{"compound": "AlInY₂Zn₂", "space_group": "Cm", "method": "r2SCAN", "density [g/cm³]": 5.77}
{"compound": "Co₀.₂₅Zn₀.₇₅TiO₃", "space_group": "R3̄", "system": "randomly substituted solid solution", "method": "r2SCAN+U", "density [g/cm³]": 5.13, "volume above Vegard's law [%]": 0.0}
{"compound": "Sr5La", "space_group": "Amm2", "method": "r2SCAN", "density [g/cm³]": 3.02}
{"compound": "amorphous Si₀.₇₇Zr₀.₁₄B₀.₀₉O₁.₉₆", "method": "r2SCAN+rVV10", "remark": "a learned potential made the glass", "density [g/cm³]": 2.559, "Young's modulus [GPa]": 60.704, "mean coordination of the cations": 4.050, "mean bond length [Å]": 1.670, "formation energy [eV/atom]": -3.008}
{"compound": "amorphous Al₀.₆₇Mg₀.₂₄Si₀.₀₉O₁.₄₃", "method": "r2SCAN+rVV10", "remark": "a learned potential made the glass", "density [g/cm³]": 3.017, "Young's modulus [GPa]": 137.826, "mean coordination of the cations": 4.510, "mean bond length [Å]": 1.846, "formation energy [eV/atom]": -3.142}
{"compound": "BO₄V", "space_group": "I4̄", "method": "r2SCAN+rVV10", "density [g/cm³]": 2.62, "energy above competing phases [meV/atom]": 39, "cohesive energy [eV/atom]": 6.27}
{"compound": "C₂GdW", "space_group": "Pnma", "method": "r2SCAN", "density [g/cm³]": 11.42, "energy above competing phases [meV/atom]": 10, "cohesive energy [eV/atom]": 7.13, "states at Fermi level [per eV per atom]": 0.28}
{"compound": "Ti2S4Br3Cl", "space_group": "P1", "method": "r2SCAN+D3(BJ)", "density [g/cm³]": 3.540, "mean distance to the nearest neighbour [Å]": 2.315, "lattice constant a [Å]": 6.490, "lattice constant b [Å]": 6.532, "lattice constant c [Å]": 6.948, "mean distance from the Ti site to its 8 nearest neighbours [Å]": 2.553}
{"compound": "Al₆AsBN₆", "space_group": "R3m", "method": "r2SCAN", "density [g/cm³]": 3.406, "mean distance to the nearest neighbour [Å]": 1.854, "lattice constant a [Å]": 3.000, "lattice constant c [Å]": 62.25, "mean distance from the N site to its first shell of neighbours [Å]": 1.841}
{"compound": "amorphous Ge40Ga11Se49", "method": "r2SCAN+rVV10", "remark": "a learned potential made the glass", "density [g/cm³]": 4.837, "Young's modulus [GPa]": 35.464, "mean coordination": 3.147, "mean bond length [Å]": 2.494, "formation energy [eV/atom]": -0.221}
{"compound": "Cl₈KRb₃", "space_group": "P1", "method": "PBEsol", "density [g/cm³]": 2.364, "mean distance to the nearest neighbour [Å]": 2.683, "lattice constant a [Å]": 6.401, "lattice constant b [Å]": 6.402, "lattice constant c [Å]": 10.18, "mean distance from K to its 7 nearest neighbours [Å]": 3.248}
{"compound": "Cu₃ScSe₃", "space_group": "R3̄", "method": "r2SCAN", "density [g/cm³]": 6.07, "energy above competing phases [meV/atom]": 24, "cohesive energy [eV/atom]": 4.11, "expt.": "Cu3ScSe3 (trigonal, Cu2Gd2/3Se2 type): density = 6.34 g/cm³ (X-ray)"}
{"compound": "P₃Pd₄Sr", "space_group": "P4/mmm", "method": "r2SCAN", "density [g/cm³]": 7.52, "energy above competing phases [meV/atom]": 54, "cohesive energy [eV/atom]": 4.26, "states at Fermi level [per eV per atom]": 0.52}
{"compound": "B2 MgRh", "method": "r2SCAN+rVV10", "density [g/cm³]": 7.23, "energy above competing phases [meV/atom]": -58, "cohesive energy [eV/atom]": 4.26, "states at Fermi level [per eV per atom]": 0.44}
{"compound": "Fe₃PdPt₂", "space_group": "P3m1", "method": "r2SCAN", "density [g/cm³]": 13.19, "lattice constant a [Å]": 2.741, "mean distance from the Fe site to its 12 nearest neighbours [Å]": 2.667}
{"compound": "amorphous Fe₀.₄₈Co₀.₂₂Ni₀.₁₉P₀.₁₁", "method": "r2SCAN", "remark": "a learned potential made the glass", "density [g/cm³]": 7.82}
{"compound": "BY₄", "space_group": "Pmma", "method": "r2SCAN", "density [g/cm³]": 4.44, "energy above competing phases [meV/atom]": 28, "cohesive energy [eV/atom]": 4.69, "states at Fermi level [per eV per atom]": 0.72}
{"compound": "Ga₃La₁₀Sb₃", "space_group": "P6̄2m", "method": "r2SCAN", "density [g/cm³]": 6.21}
{"compound": "amorphous Nb₀.₅₄Hf₀.₄₆O₂.₂₇", "method": "r2SCAN+rVV10", "remark": "a learned potential made the glass", "density [g/cm³]": 6.35}
{"compound": "K₆MgO₄", "space_group": "P6₃mc", "method": "r2SCAN+rVV10", "density [g/cm³]": 2.69, "energy above competing phases [meV/atom]": -19, "cohesive energy [eV/atom]": 3.27}
{"compound": "HfZrSb", "space_group": "I4/mmm", "method": "r2SCAN", "density [g/cm³]": 9.71, "energy above competing phases [meV/atom]": -5, "cohesive energy [eV/atom]": 5.52, "states at Fermi level [per eV per atom]": 0.57}
{"compound": "Li₂NaO₁₂Ru₆", "space_group": "P6̄", "method": "r2SCAN", "density [g/cm³]": 6.57}
{"compound": "CTiV₂", "space_group": "P4/nmm", "method": "PBEsol", "density [g/cm³]": 5.70, "energy above competing phases [meV/atom]": 50, "states at Fermi level [per eV per atom]": 0.95}
{"compound": "indium(III) selenide (In₂Se₃)", "space_group": "P31m", "method": "r2SCAN+rVV10", "density [g/cm³]": 5.77, "energy above competing phases [meV/atom]": 26, "cohesive energy [eV/atom]": 3.33, "expt.": "In2Se3 (P63/mmc): density = 5.67 g/cm³; In2Se3 (phase not stated): cohesive energy = 3.05 eV per atom (heats of formation)"}